Compound & Space group & System & Method & Remark & Lowest stable charge [e] \\
\hline
beta-silicon nitride & - & complex of a substitutional B impurity at the Si site and a N-site vacancy & HSE06 hybrid DFT & B_Si–v_N(-4) can rearrange into a lower defect; the host may rearrange around B_Si–v_N(-4); B_Si–v_N(-4) may not be converged; shallow levels aren't counted & -4 \\
wurtzite GaN & P63mc & As on N's site next to a vacancy of Ga & HSE06 hybrid DFT & As_N–v_Ga can rearrange into a lower defect; shallow levels aren't counted & -3 \\
zinc-blende gallium arsenide & - & complex of a substitutional O impurity at the As site and a substitutional Si impurity at the As site & HSE06 hybrid DFT & the host may rearrange around O_As–Si_As(-2); shallow levels aren't counted & -2 \\
cubic Y2O3 & Ia-3 & Ge on Y's site next to interstitial O & HSE06 hybrid DFT & shallow levels aren't counted & -3 \\
HZO (HfZrO$_4$) & No. 7 & complex of a substitutional Ga impurity at the Hf site and a substitutional Y impurity at the Hf site, alloy in an ordered configuration & HSE06 hybrid DFT & some electrons of Ga_Hf–Y_Hf(-4) may be the host's own; the host may rearrange around Ga_Hf–Y_Hf(-4); shallow levels aren't counted & -4 \\